Calculated properties

Q: What does PBE+U give for monoclinic SrCuMnF7 (C2) (remark: another spin order may be lower)?
A: The total magnetization is 3.0 μB per formula unit.

Task: estimate the r²SCAN result for orthorhombic ZnAuF3 (Pmmm).
Answer: total magnetization 0.00 μB per formula unit

Task: estimate the r²SCAN+U result for monoclinic LuNiO3 (P21/c).
Answer: total magnetization 1.0 μB per formula unit

Task: estimate the r²SCAN result for monoclinic ThHfO4 (P21/c).
Answer: total magnetization 0.00 μB per formula unit

Task: estimate the HSE result for rhombohedral Ac2O3 (R-3c).
Answer: total magnetization 0.00 μB per formula unit

Q: What does r²SCAN give for famatinite-type Cu3AsSe4?
A: The total magnetization is 0.00 μB per formula unit.

Q: What does r²SCAN give for orthorhombic LiSr2AlSi2 (Pnma)?
A: The total magnetization is 0.00 μB per formula unit.

Task: estimate the GAM result for orthorhombic Fe6CoPtNi4 (Amm2) (remark: another spin order may be lower).
Answer: total magnetization 21.70 μB per formula unit

Task: estimate the TPSS result for tetragonal VRh2Ga (I4/mmm).
Answer: total magnetization 0.42 μB per formula unit

Q: What does r²SCAN+U give for tetragonal Li2YNpF8 (I-4)?
A: The total magnetization is 4.00 μB per formula unit.

Task: estimate the r²SCAN result for monoclinic CaSnSb2S6 (C2/c).
Answer: total magnetization 0.00 μB per formula unit

Q: What does GGA-PBEsol give for hexagonal Y2Ni2Br (P63/mmc)?
A: The total magnetization is 0.00 μB per formula unit.

Task: estimate the AM05 result for trigonal SrFe2O6 (P-31m) (remark: not the ground state).
Answer: total magnetization 5.97 μB per formula unit

Q: What does r²SCAN+rVV10 give for KY4Bi2Te3 (R-3m)?
A: The total magnetization is 0.00 μB per formula unit.

Q: What does PBEsol+SOC give for MnBeTe2 (Cm) (remark: not the ground state)?
A: The total magnetization is 4.99 μB per formula unit.

Q: What does HSE give for cubic MgMnCuPt (F-43m) (remark: not the ground state)?
A: The total magnetization is 4.60 μB per formula unit.

Q: What does OFR2 give for cubic Ni7Ru (Fm-3m)?
A: The total magnetization is 5.14 μB per formula unit.

Q: What does r²SCAN+rVV10 give for CuAuO(SeO3) (P21/c) (remark: the magnetic order is undecided)?
A: The total magnetization is 0.00 μB per formula unit.

Q: What does r²SCAN+rVV10 give for trigonal Cs2TiSb2S6 (P-3)?
A: The total magnetization is 0.00 μB per formula unit.

Q: What does HSE give for orthorhombic HfZr2N4 (Cmcm)?
A: The total magnetization is 0.00 μB per formula unit.

Task: estimate the r²SCAN+rVV10 result for Ba6Rh2P (C2/m).
Answer: total magnetization 0.39 μB per formula unit

Q: What does r²SCAN+rVV10 give for EuSnI4 (C2/m)?
A: The total magnetization is 7.00 μB per formula unit.

Q: What does r²SCAN give for fcc ScH2?
A: The total magnetization is 0.00 μB per formula unit.

Q: What does r²SCAN give for hexagonal CrNi6Rh (P-6m2)?
A: The total magnetization is 8.67 μB per formula unit.

Q: What does r²SCAN+U+rVV10 give for monoclinic Mn2GeCl6 (C2/m)?
A: The total magnetization is 0.00 μB per formula unit.

Task: estimate the r²SCAN result for NbCrCo2 (F-43m).
Answer: total magnetization 4.99 μB per formula unit

Q: What does r²SCAN give for hexagonal Nb5Ga4 (P63/mcm)?
A: The total magnetization is 0.00 μB per formula unit.

Q: What does r²SCAN+rVV10 give for tetragonal BaAu2O4 (I41/a)?
A: The total magnetization is 0.00 μB per formula unit.

Q: What does r²SCAN+rVV10 give for tetragonal Rb2IrBr2Cl4 (I4/mmm)?
A: The total magnetization is 1.00 μB per formula unit.

Task: estimate the HSE result for monoclinic ScMnSe3 (C2/m).
Answer: total magnetization 0.00 μB per formula unit

Q: What does r²SCAN+U give for SrPbCu4O4 (P2/c)?
A: The total magnetization is 0.00 μB per formula unit.

Q: What does r²SCAN give for cubic ZrNi4In (F-43m) (remark: the magnetic order is undecided)?
A: The total magnetization is 0.25 μB per formula unit.